Computed values

## Ga7AlN5As3 in P3m1
r2SCAN meta-GGA results
volume of the conventional unit cell (Z = 1): 240.5 Å³
volume per atom: 15.03 Å³

## Hf₂Ag in Cmcm
PET-OMat-S (machine-learned potential) results
cell volume V: 244.2 Å³
number of formula units Z: 4

## Sr₂Ga₃Si₄ in C2/m
r2SCAN meta-GGA results
unit cell volume: 3388 Å³
number of formula units Z: 16

## CaHg3STe3 in Amm2
r2SCAN meta-GGA results
conventional cell volume: 563.7 Å³
number of formula units Z: 2
volume per atom: 35.23 Å³

## ReAlGe in P4/nmm
r2SCAN meta-GGA results
unit cell volume: 85.92 Å³
number of atoms in the cell: 6
volume per atom: 14.32 Å³

## YVSe₄ in I4₁/a
DFT-LDA results
conventional cell volume: 567.4 Å³
number of atoms in the cell: 24

## LiLaSn in F4̄3m
DFT (PBE) results
unit-cell volume (12 atoms): 323.9 Å³
volume per atom: 26.99 Å³

## In₃GaSb₄ in P4̄m2
HSEsol results
unit-cell volume (8 atoms): 259.3 Å³